Simulation summary

At the HSE06 level, infinite-layer LaNiO2 shows a unit cell volume of 52.61 Å³ and a number of formula units Z of 1.
At the PET-OMat-S (machine-learned potential) level, tetragonal platinum telluride (Pt8Te) [I4/mmm] shows a unit cell volume (Z = 2) of 294.1 Å³ and a volume per atom of 16.34 Å³.
At the revPBE+D3 level, BiO(IO3) [Pca21] shows a unit cell volume of 359.0 Å³, a number of formula units Z of 4 and a volume per atom of 14.96 Å³.
According to r²SCAN+rVV10, cubic calcium metagermanate perovskite [Pm-3m] has a unit cell volume of 51.65 Å³ and a number of formula units Z of 1.
At the EAM (force field) level, trigonal Ti-Ag-Al compound Ti2AgAl3 [P3m1] shows a unit cell volume of 103.3 Å³ and a number of atoms in the cell of 6.
At the PBE level, cubic calcium metastannate shows a unit cell volume of 67.23 Å³ and a number of formula units Z of 1.
At the PBEsol level, monoclinic cadmium bromide (CdBr3) [C2] shows a unit cell volume (16 atoms) of 562.6 Å³ and a volume per atom of 35.16 Å³.
According to PBE+D3(BJ), trigonal AlBN2 [P3m1] has a unit cell volume (Z = 3) of 145.4 Å³.
According to r2SCAN, monoclinic Pr-Co-Al compound Pr2Co2Al [C2/c] has a unit cell volume of 414.0 Å³ and a number of atoms in the cell of 20.
At the r2SCAN level, ScZrP2 [R-3m] shows a unit cell volume (hexagonal axes, 12 atoms) of 222.9 Å³.
According to PBEsol, orthorhombic hafnium platinum silicide (HfPtSi2) [Pmn21] has a unit cell volume of 121.7 Å³ and a number of atoms in the cell of 8.
According to r²SCAN+rVV10+SOC, rhombohedral lead zinc selenide (PbZn4Se5) [R3m] has a unit cell volume (hexagonal axes) of 747.9 Å³, a number of formula units Z of 3 and a volume per atom of 24.93 Å³.